Computed values

crystal; space group; functional; result
alpha-CsHF2; I4/mcm; DFT (r2SCAN); "absolute value of the nuclear quadrupole coupling constant of hydrogen 0.054 MHz; highest H NQR frequency 0.041 MHz; principal component of the electric field gradient at the fluorine site 10.1 ×10²¹ V/m²; fluorine electric field gradient (EFG) asymmetry parameter 0.05"
Na6BaHg2; P4/mmm; DFT (r2SCAN); "plasma energy ħω_p 3.77 eV; √⟨v_F²⟩ 5.52 ×10⁵ m/s; bulk resistivity × electron mean free path 21.6 ×10⁻¹⁶ Ω m²; smallest intraband plasma frequency 3.48 eV; maximum plasma energy ħω_p 4.30 eV; product of resistivity and electron mean free path along the most favourable axis 18.6 ×10⁻¹⁶ Ω m²"